{"formula": "Pd3PtAu4", "sg": "I4/mmm", "xc": "r²SCAN", "remark": "metallic, and in good metals electrons carry most of the heat", "bulk modulus divided by modulus of rigidity": 4.26, "vl [km s⁻¹]": 3.75, "sound velocity vT (shear mode) [km s⁻¹]": 1.59, "average acoustic velocity [km s⁻¹]": 1.79, "Debye temp. [K]": 211, "theoretical minimum κL [W/m·K]": 0.60}
{"formula": "Ag1 Pd1 Te1", "sg": "No. 129", "xc": "r²SCAN", "unscreened free-electron (Drude) plasma energy [eV]": 4.50, "lowest of the three principal unscreened plasma energies [eV]": 4.34, "energy of the lowest-lying plasmon [eV]": 1.71, "transparency window width above the plasmon energy [eV]": 0.00, "fraction of incident sunlight absorbed by an opaque specimen [%]": 51, "luminous transmittance T_lum for a 10 nm thin film [%]": 56}
{"formula": "Al1 Hf1 Ir1 Rh1", "sg": "No. 119", "xc": "r²SCAN", "elastic stiffness C11 [GPa]": 314, "elastic stiffness C12 [GPa]": 177, "elastic stiffness C13 [GPa]": 169, "elastic stiffness C33 [GPa]": 331, "elastic stiffness C44 [GPa]": 109, "elastic stiffness C66 [GPa]": 154}
{"formula": "β-FeMoO4", "xc": "r²SCAN+U", "mass per unit volume [g/cc]": 4.33, "signed distance to the hull of all other phases (positive above) [meV atom⁻¹]": 19, "experimental value": "density 4.368 g/cm³ (β (MnMoO4 type, monoclinic), X-ray density)"}
{"formula": "zinc-blende GaAs", "sg": "No. 216", "case": "Be-vacancy pair (Be(Ga)–V(As))", "xc": "r²SCAN", "metastable E(+2/+1) - E_VBM [eV]": 0.25, "metastable E(+1/0) - E_VBM [eV]": -0.09, "metastable E(0/−1) - E_VBM [eV]": 0.88}
{"formula": "amorphous AlN", "case": "V on Al's site, mean over sites", "xc": "HSE", "remark": "this method failed its lab check in oxides; a learned potential made the glass", "E(+2/+1) - E_VBM [eV]": 0.46, "E_CBM - E(+2/+1) [eV]": 3.05, "E(+1/0) - E_VBM [eV]": 1.44, "E_CBM - E(+1/0) [eV]": 2.08, "E(0/−1) - E_VBM [eV]": 3.25, "E_CBM - E(0/−1) [eV]": 0.27}
{"formula": "Na1 S4 Si1 Tb1", "sg": "No. 11", "xc": "r²SCAN", "nearest-neighbour bond length d(Si–S) [Å]": 2.09, "nearest-neighbour bond length d(Tb–S) [Å]": 2.74, "nearest-neighbour bond length d(Na–S) [Å]": 2.88}
{"formula": "Ag2 Au3 Ga2", "sg": "No. 12", "xc": "r²SCAN", "computed Eg (with SOC) [eV]": 0.00}
{"formula": "orthorhombic BiMnO3", "case": "(001) facet, 8.1 Å thick film", "xc": "HSE", "surface ionization potential (IP) [eV]": 5.55}
{"formula": "BaPt2Al9", "sg": "I41/amd", "xc": "r²SCAN", "elastic stiffness C11 [GPa]": 182, "elastic stiffness C12 [GPa]": 77.3, "elastic stiffness C13 [GPa]": 59.7, "elastic stiffness C33 [GPa]": 113, "elastic stiffness C44 [GPa]": 45.8, "elastic stiffness C66 [GPa]": 89.0}
{"formula": "Bi8 Te3", "sg": "No. 166", "case": "-3% axial strain in the [0001] direction", "xc": "r²SCAN+D3(BJ)", "volume [Å3/atom]": 34.6}
{"formula": "Ce3 K4 S8 Zr1", "sg": "No. 166", "xc": "r²SCAN+rVV10", "magnetic polarization J [T]": 0.11, "spin polarization at the Fermi level [%]": 95}
{"formula": "Cu1 Mg2 O3", "sg": "No. 12", "xc": "r²SCAN", "maximum phonon wavenumber [1/cm]": 681, "mean phonon frequency [1/cm]": 358, "TD derived from the average phonon frequency [K]": 688, "widest gap in the phonon density of states [1/cm]": 0, "zero-point energy (ZPE) [meV atom⁻¹]": 66.7, "specific heat capacity at constant volume cV (T = 298 K) [J g⁻¹ K⁻¹]": 0.721}
{"formula": "Ga1 Ir3 Sc2", "sg": "No. 194", "xc": "r²SCAN", "N_3d(EF) of Sc in states/(eV·Sc atom)": 0.29, "N_5d(EF) of Ir in states/(eV·Ir atom)": 0.47, "N_4s(EF) of Ga in states/(eV·Ga atom)": 0.021, "N_4p(EF) of Ga in states/(eV·Ga atom)": 0.26}
{"formula": "C2 Ga1 Ti4", "sg": "No. 166", "case": "double counting: fixed, bands: pbesol, kelvin: 600", "xc": "PBEsol+DMFT at 600 K with a fixed double counting, paramagnetic", "band gap of the paramagnetic state from DMFT [eV]": 0.0, "DFT+DMFT mass enhancement factor": 1.14, "γ_DMFT per f.u. [mJ/(mol K²)]": 7.9, "DMFT persistent local moment [μB]": 0.09, "DMFT instantaneous local magnetic moment [μB]": 1.568}
{"formula": "C8 Pb5 Zr12", "sg": "No. 194", "xc": "r²SCAN", "volume [Å3/atom]": 17.4}
{"formula": "Sc0.5Zr0.5N", "sg": "Fm-3m", "case": "random alloy", "xc": "r²SCAN", "volume [Å3/atom]": 11.7}
{"formula": "Ga2 S2 Te1", "sg": "No. 109", "case": "gap: HSE06", "xc": "the Bethe-Salpeter equation (on r²SCAN's bands, from HSE06's gap)", "excitation energy of the lowest bright exciton (using the HSE06 band gap) [eV]": 2.93}
{"formula": "O1 Os2 Sn1 Ti3", "sg": "No. 227", "xc": "r²SCAN", "net magnetic moment μ [μB per atom]": 0.00}
{"formula": "Ag3Ir electrode on SiO2", "xc": "r²SCAN", "remark": "a learned potential made the glass", "effective gate work function φm,eff [eV]": 3.983, "vacuum work function of the separated metal slab [eV]": 4.167, "rigid work of separation [J/m^2]": 0.185}
{"formula": "Al6 As1 P2 Sb3", "sg": "No. 156", "xc": "MS1", "ΔEf [eV/atom]": -0.39}
{"formula": "Ba", "case": "(0001) film, about 14 Å thick", "xc": "vdW-DF-cx", "density of states within about 0.2 eV of the Fermi energy [states/eV per atom]": 1.416}
{"formula": "Mg4 S6 Si1", "sg": "No. 9", "xc": "HSE", "volume [Å3/atom]": 21.6}
{"formula": "Mg1 Sn1 Te2", "sg": "No. 166", "xc": "r²SCAN+rVV10", "reflectance dip wavelength [nm]": 490, "reflectance at the local minimum of the reflection spectrum [%]": 44}